DFT results

[HSE06 with spin–orbit coupling] BaZr(BO3)2 (R-3c), electrons: S at carrier concentration 1e+18 cm⁻³ and T = 300 K = -545 uV/K, S at carrier concentration 1e+19 cm⁻³ and T = 300 K = -348 uV/K, S at carrier concentration 1e+20 cm⁻³ and T = 300 K = -164 uV/K, S at carrier concentration 1e+21 cm⁻³ and T = 300 K = -46 uV/K
[r2SCAN shifted to the HSE06 gap] monoclinic RbLiF3 (P2_1/c): calculated offset of the absorption onset above the band gap = 0.01 eV, photon energy at which the direct absorption coefficient reaches 10 μm⁻¹ = 2.69 eV, direct absorption coefficient at 589 nm = 0.00 per μm, ideal solar conversion efficiency of a 0.5 micron thick PV cell without phonon-assisted absorption = 8.9 %
[HSE06 with spin–orbit coupling] rhombohedral Sc3AlO6 (R-3), n-type carriers: S at carrier concentration 1e+18 cm⁻³ and T = 300 K = -649 uV/K, S at carrier concentration 1e+19 cm⁻³ and T = 300 K = -451 uV/K, S at carrier concentration 1e+20 cm⁻³ and T = 300 K = -261 uV/K, S at carrier concentration 1e+21 cm⁻³ and T = 300 K = -121 uV/K
[r2SCAN] tetragonal Sr2ZrIrO6 (I4/m): saturation magnetization = 0.089 T, spin polarization at the Fermi level = -100 %
[r2SCAN] orthorhombic MnGa2Si3 (Cmmm): formation enthalpy = 0.0 eV/atom
[r2SCAN+U] monoclinic Ac3Al2TiO9 (C2/m): volume per atom = 12 Å³/atom
[r2SCAN] monoclinic OsSbTe (P2_1/c), evaluated at temperature T = 600 K: wavenumber below which modes carry 50% of the heat in a polycrystal with 100 nm grains = 83 cm⁻¹, wavenumber below which modes carry 90% of the heat in a polycrystal with 100 nm grains = 142 cm⁻¹
[HSE06] monoclinic C4H16Cd2O15S (C2/c): calculated minimum vertical gap between the valence and conduction bands = 6.49 eV, calculated E_g^SOC = 6.45 eV
[HSE06 with spin–orbit coupling] rhombohedral SbAsTeSe2 (R3m): thermoelectric power of the undoped crystal at 300 K = -207 uV/K, thermoelectric power of the undoped crystal at 600 K = -66 uV/K
[r2SCAN] tetragonal SrRhAsF (P4/nmm): volume per atom = 18 Å³/atom
[HISS] tetragonal RuIn3 (P4_2/mnm), applied [001]–[110] shear of +1.2%: calculated electronic band gap = 0.6 eV
[r2SCAN] Ca3SeO6 (R-3), at 600 K: lattice thermal conductivity = 4.4 W/(m·K), isotope-pure lattice thermal conductivity (LTC) = 4.4 W/(m·K), lattice thermal conductivity at a grain size of 100 nm = 3.4 W/(m·K), thermal diffusivity α (lattice only) = 1.5 mm²/s, constant-volume volumetric heat capacity ρc_v = 2.93 MJ/(m³ K), mode-heat-capacity-weighted average anharmonic linewidth as a percentage of frequency = 3.4
[r2SCAN] tetragonal Sr2MgAu3Al4 (P-4m2): volume per atom = 22 Å³/atom
[r2SCAN] Co2RuIr (I-4m2): interband imaginary permittivity ε″ at 3 eV = 21, interband imaginary permittivity ε″ at 5 eV = 6.9
[r2SCAN] tetragonal Pd2Pt9In (P4/mmm): magnitude of the In quadrupole coupling constant = 15.1 MHz, highest nuclear quadrupole resonance frequency of indium = 2.51 MHz
[r2SCAN] HfZrTiPd4As4 (Pm): magnitude of the Zr quadrupole coupling constant = 19.5 MHz, highest nuclear quadrupole resonance frequency of zirconium = 5.32 MHz, titanium electric field gradient (V_zz) = -1.98 ×10²¹ V/m², EFG asymmetry parameter η at the Ti site = 0.28, magnitude of the Ti quadrupole coupling constant = 11.8 MHz, highest nuclear quadrupole resonance frequency of titanium = 2.51 MHz
[HSE06 with spin–orbit coupling] rhombohedral GaAlO2 (R-3m), n-type carriers: S at carrier concentration 1e+18 cm⁻³ and T = 300 K = 154 uV/K, S at carrier concentration 1e+19 cm⁻³ and T = 300 K = -172 uV/K, S at carrier concentration 1e+20 cm⁻³ and T = 300 K = -153 uV/K, S at carrier concentration 1e+21 cm⁻³ and T = 300 K = -36 uV/K
[r2SCAN] (131) orthorhombic Ti3CuO surface (Cmcm): γ_surf = 2.1 J/m2
[r2SCAN] W2CrFe3 (R-3m): max. atomic-sphere spin moment m_s = 2.24 Bohr magnetons
[r2SCAN with HSE06 band edges] tetragonal CuMg2AlSe4 (I-42m), Si_Al center (remark: further charges may be stable): zero-phonon energy for hole capture at a centre of charge -1 = 2.19 eV, lattice relaxation energy for hole capture by the -1 charge state = 1.03 eV, emission maximum assuming radiative hole capture by a center of charge -1 = 1.16 eV, PL FWHM (300 K, hole capture, initial charge -1) = 0.55 eV
[r2SCAN] Ba2NbO3N (Immm): formation enthalpy = -2.6 eV/atom
[r2SCAN] Ni2HfSb (P63/mmc): maximum phonon energy = 30 meV
[r2SCAN+rVV10 shifted to the HSE06 gap] monoclinic Tl2YBiSe4 (P2/m): calculated offset of the absorption onset above the band gap = 0.81 eV, photon energy at which the direct absorption coefficient reaches 10 μm⁻¹ = 2.33 eV, direct absorption coefficient at 589 nm = 6.7 per μm, ideal solar conversion efficiency of a 0.5 micron thick PV cell without phonon-assisted absorption = 13.0 %
[r2SCAN] monoclinic Pd3Cu2Au4 (C2/m): lightness (L*) = 81, a* value = 1, b* (CIELAB color) = 6, metric chroma C*_ab = 6